MgTi4O8 in P1
functional: r²SCAN+U
electron effective mass: 5.70 m0

FeY₃O₆ in Cmc2₁, No. 36
functional: r²SCAN+U
electron effective mass: 12.00 m0

FeLuSrBaO₆ in F-43m, No. 216
functional: WC
electron effective mass: 0.65 m0

C4H8ErNO8 in P21
functional: r²SCAN+rVV10
electron effective mass: 5.70 m0

CdSiP2 in I-42d, -2.4% uniaxial strain along [110], other dimensions held
functional: DFT-r2SCAN
electron effective mass: 0.33 m0

K₂PtC₄N₄Br₂ in P2₁/c, No. 14
functional: DFT-r2SCAN
electron effective mass: 1.90 m0

Sm(SO4)(OH) in P21/c
functional: DFT-r2SCAN
electron effective mass: 2.30 m0

PbSrF₆ in Fm-3m, No. 225
functional: DFT-r2SCAN
electron effective mass: 1.10 m0